{"compound": "Mo2NiPt3", "space_group": "Cm", "method": "DFT (r2SCAN)", "total magnetic moment [μB per formula unit]": 0.00}
{"compound": "TlIn(BO3)2", "space_group": "R-3", "method": "DFT (r2SCAN)", "magnetic moment [μB per formula unit]": 0.00}
{"compound": "Fe8N", "space_group": "I4/mmm", "method": "DFT (r2SCAN)", "magnetic moment [μB per formula unit]": 21.09}
{"compound": "LiSmS2", "space_group": "P4/mmm", "method": "v2-sregTM", "remark": "another spin order may be lower", "total magnetic moment [μB per formula unit]": 5.0}